Computed values

r2SCAN+rVV10 run on Li1 Pd2 S3 [R3̄m, No. 166] finished: volume of the unit cell (hexagonal axes) = 673.2 Å³, number of atoms in the cell = 36
r2SCAN run on As1 Ni2 P1 Sr2 [P6̄m2, No. 187] finished: volume of the conventional unit cell = 124.3 Å³, number of atoms in the cell = 6, volume per atom = 20.71 Å³
PBEsol run on Ga4N3As [P3m1] finished: volume of the conventional unit cell (8 atoms) = 109.9 Å³
r2SCAN+D3(BJ)-ATM run on Ag2 Cl6 Na1 Sc1 [R3̄, No. 148] finished: conventional cell volume (hexagonal axes) = 704.7 Å³, number of formula units Z = 3
HSE06 run on Ag1 Cu1 In1 Y1 [Imm2, No. 44] finished: cell volume (8 atoms) = 158.9 Å³
PET-MAD-S 1.6 (machine-learned potential) run on Cu1 Hf4 Pd1 [P4/mmm, No. 123] finished: volume of the conventional unit cell (Z = 1) = 113.2 Å³
GFN1-xTB (tight binding) run on TaW2MoS8 [Pmm2] finished: unit cell volume = 203.7 Å³, number of atoms in the cell = 12
r2SCAN+rVV10 run on Fe1 In2 Se6 Si1 [P2₁2₁2, No. 18] finished: cell volume (40 atoms) = 1059 Å³
B3PW91 run on Li1 Pb1 Sb1 [F4̄3m, No. 216] finished: unit cell volume (Z = 4) = 381.2 Å³, volume per atom = 31.77 Å³
r2SCAN+rVV10 run on SbAsTeSe2 [R3m] finished: unit cell volume (hexagonal axes, Z = 3) = 401.1 Å³
r2SCAN run on Ag35Se [P-6m2] finished: cell volume = 628.6 Å³, number of atoms in the cell = 36
PET-MAD-S 1.6+D3(BJ) (machine-learned potential) run on Cd2 S1 Se1 [P4̄m2, No. 115] finished: cell volume = 106.5 Å³, number of formula units Z = 1, volume per atom = 26.61 Å³
rVV10 run on BrCl [Cmcm] (remark: doubtful: it relaxed to a cell whose proportions differ from the given one's by over 8%) finished: volume of the unit cell (8 atoms) = 227.0 Å³
r2SCAN run on Ti3WC4 [Pm-3m] finished: cell volume V = 80.80 Å³, number of atoms in the cell = 8, volume per atom = 10.10 Å³
MACE-MPA-0 (machine-learned potential) run on Na2BaFeV2O8 [P-3m1] finished: cell volume V = 203.3 Å³, number of formula units Z = 1, volume per atom = 14.52 Å³
r2SCAN+U run on Fe7Nb(PO4)12 [P1] finished: unit cell volume (68 atoms) = 882.0 Å³
r2SCAN+rVV10 run on O3 Te1 Tl2 [Pna2₁, No. 33] finished: unit cell volume (Z = 4) = 475.7 Å³
PBE+D3 run on zinc-blende InSb [F-43m] finished: unit-cell volume (8 atoms) = 287.9 Å³, volume per atom = 35.99 Å³
r2SCAN run on Bi3 Cd1 Li3 Mg2 Pt3 [I4̄m2, No. 119] finished: cell volume V (Z = 2) = 448.1 Å³
PET-OMAD-S (machine-learned potential) run on ZrPd2Cd [Fm-3m] finished: unit cell volume (Z = 4) = 274.2 Å³, volume per atom = 17.13 Å³
MACE-MPA-0 (machine-learned potential) run on Mg1 S1 [P4₂/mnm, No. 136] finished: unit-cell volume = 195.2 Å³, number of atoms in the cell = 8
LDA run on Cd2 Se1 Te1 [R3̄m, No. 166] finished: volume of the conventional unit cell (hexagonal axes) = 581.3 Å³, number of formula units Z = 6
Stillinger-Weber (force field) run on Cd1 Hg1 Te2 [P4̄m2, No. 115] finished: unit-cell volume (4 atoms) = 135.4 Å³, volume per atom = 33.84 Å³
r2SCAN run on O3 Sc1 Y1 [Pnma, No. 62] finished: unit-cell volume = 245.0 Å³, number of atoms in the cell = 20, volume per atom = 12.25 Å³